Formula  Space group  Case  Theory  Remark  Calculated band gap [eV]
RbCrTeO6  P312  at 5 GPa  WC  -  0.35
Tl5PS4F2  Amm2, no. 38  -  r²SCAN+rVV10  -  1.79
TcTa16Ba7O48  Cm, no. 8  -  HSE06  -  4.12
La3As2Se  P-3m1, no. 164  -  r²SCAN+rVV10  -  0.00
Ru3NiLa2  R-3m, no. 166  -  HSE06  -  0.00
SnW4S3Se7  P3m1  -  GFN1-xTB (tight binding)  -  0.00
IrCaBa2  Immm, no. 71  -  r²SCAN+rVV10  -  0.00
LiVF6  C2/m  -  HSE06  -  4.89
Cs2AsS5  P-1, no. 2  -  HSE06  -  2.86
FeAsTe  P2_1, no. 4  -  HSE06  -  1.07
Ti6N5 (110)  C2/m, no. 12  film thickness 12.8 Å  HSE06  -  0.00
Mo4Zr (100)  I4/m, no. 87  film thickness 3.6 Å  HSE06  -  0.00
RhKSe2  R-3m, no. 166  -  an optimally tuned hybrid with spin-orbit coupling  -  1.71
Rb3KH4  Cmmm  -  HSEsol  -  3.70
CaEu2UN4  I4/mmm  -  HSE06  -  0.00
ZnSrO  P4/nmm, no. 129  -  r2SCAN  -  0.00
SnAs4  I4_1/a, no. 88  -  HSE06  -  0.00
Na2ZnCl2F2  C2/m  -  HSE06  -  5.94
NaPuO5P  C2/c, no. 15  -  r²SCAN+U  -  1.42
SrNaAs (110)  F-43m, no. 216  film thickness 10.1 Å  HSE06  -  1.44
TiCs2H4F10  P2_1/c, no. 14  -  HSE06  -  7.14
AlIn3NAs3  P3m1, no. 156  in the Ga3AlNAs3 lattice  PBEsol  -  0.00
Fe5As  Cmmm, no. 65  -  HSE06  doubtful: it relaxed to a cell whose proportions differ from the given one's by over 8%  0.00
CrYBr6  C2, no. 5  -  HSE06  -  3.02